First-principles data

According to r²SCAN+rVV10, C26H20B2Br2N4O4 (P-1) has a mean electron mass of 9.60 electron masses.
At the r²SCAN level, lithium barium phosphate (LiBaPO4) (P63) shows a mean electron mass of 0.59 electron masses.
According to r²SCAN+U+rVV10, MnIn5Br8 (R3m) has a mean electron mass of 0.69 electron masses.
At the r²SCAN+rVV10 level, CmHCl2 (R3m) shows a mean electron mass of 12.00 electron masses.
According to r²SCAN, Hg3OCl4 (P213) has a mean electron mass of 0.35 electron masses.
According to HSE06, LaAlF6 (Fm-3m) (+2% uniaxial strain along [110]) has a mean electron mass of 0.64 electron masses.
At the vdW-DF3-opt2 level, AgIn2BiI6 (R3) shows a mean electron mass of 0.43 electron masses.
According to r²SCAN, LiIrTl2H6 (P-3m1) has a mean electron mass of 0.66 electron masses.
At the r²SCAN+rVV10 level, K2LaPuSe4 (P2/m) shows a mean electron mass of 11.00 electron masses.
According to r²SCAN, PbGeTeO6 (P-6c2) has a mean electron mass of 0.41 electron masses.
At the r²SCAN level, Ac5Ru2O12 (C2/m) shows a mean electron mass of 17.00 electron masses.
At the HSE06 level, KSbTe2 (R3m) shows a mean electron mass of 0.16 electron masses.
At the HSE06 level, KErS2 (P63/mmc) shows a mean electron mass of 0.54 electron masses.
According to r²SCAN, KBiMgF6 (P-31c) has a mean electron mass of 1.50 electron masses.
According to optB88-vdW, MgCd3S3Se (Pm) has a mean electron mass of 0.14 electron masses.
At the PBEsol level, thortveitite-type magnesium pyroarsenate (uniaxial strain ∥ [010]: +2%, transverse dimensions constant) shows a mean electron mass of 0.39 electron masses.